1. Hf1 In1 Ti6 (#187): mBEEF (remark: doubtful: it includes the strain energy of another functional's geometry) heat of formation 0.0 eV per atom
2. Sc5TaIr6 (Immm): r2SCAN meta-GGA electric field gradient (EFG) Vzz at tantalum nuclei -4.15 ×10²¹ V/m², η of the EFG at Ta 0.47, absolute value of the nuclear quadrupole coupling constant of tantalum 318 MHz, highest Ta NQR frequency 66.7 MHz
3. CuInSeS (I212121), electrons: HSE06 + spin-orbit coupling thermopower at 600 K for a doping level of 1e+18 cm⁻³ -314 μV/K, thermopower at 600 K for a doping level of 1e+19 cm⁻³ -141 μV/K, thermopower at 600 K for a doping level of 1e+20 cm⁻³ -46 μV/K
4. brannerite-type zinc metavanadate (#12), v_V: r²SCAN with HSE06 band edges (remark: further charges may be stable) ZPL energy for hole capture by the -5 charge state 2.27 eV, lattice relaxation energy for hole capture by the -5 charge state 0.51 eV, mean phonon energy ħω for hole capture at q = -5 52 meV, S (Huang–Rhys, lower bound) for h⁺ capture at q = -5 9.8, ΔEb (classical, nonradiative hole capture, q = -5) 1.54 eV, luminescence band maximum for radiative capture of a hole by the defect with charge -5 1.76 eV
5. In2 Pt4 Sr3 (#12): r2SCAN meta-GGA real permittivity ε′ at 633 nm -4.9, ε″(633 nm) 9.3
6. Hf4 Pd1 (#139): r2SCAN meta-GGA cell parameter a 3.201 Å, cell length c 20.05 Å
7. gupeiite (triiron silicide), -1.2% uniaxial strain along [110]: HSE06 hybrid DFT lowest Γ-point phonon frequency excluding acoustic modes (imaginary reported as negative) 169.8 cm-1
8. cubic TaC (100) on a cubic NbC (100) substrate: r²SCAN+rVV10 work of separation 3.81 J/m2, shortest distance across the interface 2.22 Å, contact potential Vc -0.0837 eV
9. Fr2KCrF6 (Fm-3m): r²SCAN+U net magnetic moment μ 0.3 μB per atom
10. wurtzite ZnS (P63mc): r2SCAN meta-GGA calculated energy band gap 2.8 eV [experiment: band gap = 3.91 eV (2H, 2 K, gap at Gamma)]
11. Cd6 Mg1 S6 Se2 Zn1 (#42): GGA-PBEsol electron effective mass 0.12 mₑ
12. Ca24La12Ti58W6 amorphous alloy: r2SCAN meta-GGA (remark: a learned potential made the glass; the alloy has partly unmixed; this method failed its lab check) κe + κL at 100 K 1.54 W/(m K), κe + κL at 150 K 2.19 W/(m K), κe + κL at 200 K 2.82 W/(m K), κe + κL at 250 K 3.44 W/(m K), κe + κL at 400 K 5.30 W/(m K), κe + κL at 500 K 6.55 W/(m K)